Calculated properties

1. Al2AsIn2P3 in #160: hybrid DFT (HSE06) (remark: without LO-TO splitting) highest-frequency Γ mode without LO–TO splitting 444 cm^-1